Simulation summary

[DFT-r2SCAN] monoclinic La2YB10O19 (C2): saturation magnetisation μ_0M_s = 0.035 T, spin polarization P at the Fermi energy = 100 %
[DFT-r2SCAN] tetragonal HfNi15Al4 (P4/mmm): saturation magnetisation μ_0M_s = 0.18 T, spin polarization P at the Fermi energy = -68 %
[DFT-r2SCAN] hexagonal VCo3 (P63/mmc): saturation magnetisation μ_0M_s = 0.51 T, spin polarization P at the Fermi energy = -91 %
[DFT-r2SCAN] orthorhombic La3PtO7 (Cmcm): saturation magnetisation μ_0M_s = 0.073 T, spin polarization P at the Fermi energy = -98 %
[DFT-r2SCAN] tetragonal CaY4Mg5 (P4/mmm): saturation magnetisation μ_0M_s = 0.011 T, spin polarization P at the Fermi energy = -4 %
[r2SCAN+rVV10] CsUTiSe5 (Pmma): saturation magnetisation μ_0M_s = 0.11 T, spin polarization P at the Fermi energy = 60 %
[DFT-r2SCAN] ZrCrCo (Amm2): saturation magnetisation μ_0M_s = 0.58 T, spin polarization P at the Fermi energy = -4 %
[r2SCAN+U+rVV10] monoclinic Cu5RhBr12 (C2/m): saturation magnetisation μ_0M_s = 0.11 T, spin polarization P at the Fermi energy = -100 %
[DFT-r2SCAN] tetragonal Fe6CoIr (P4/mmm): saturation magnetisation μ_0M_s = 2.32 T, spin polarization P at the Fermi energy = -23 %
[DFT-r2SCAN] Mn2PuSe4 (Cmcm): saturation magnetisation μ_0M_s = 1.04 T, spin polarization P at the Fermi energy = 100 %
[DFT-r2SCAN] hexagonal Zr3Fe2In3 (P-62m): saturation magnetisation μ_0M_s = 0.18 T, spin polarization P at the Fermi energy = 15 %
[r2SCAN+U] monoclinic CsTl2CeBr6 (P21/c): saturation magnetisation μ_0M_s = 0.028 T
[DFT-r2SCAN] tetragonal Rb3MgF6 (I4/m): saturation magnetisation μ_0M_s = 0.063 T, spin polarization P at the Fermi energy = -100 %
[DFT-r2SCAN] rhombohedral BaPtAl2 (R-3m): saturation magnetisation μ_0M_s = 0.076 T, spin polarization P at the Fermi energy = 38 %
[r2SCAN+rVV10] RbPuGe2Br8 (P-1): saturation magnetisation μ_0M_s = 0.14 T
[r2SCAN+U] CoTa2O6 (P321): saturation magnetisation μ_0M_s = 0.12 T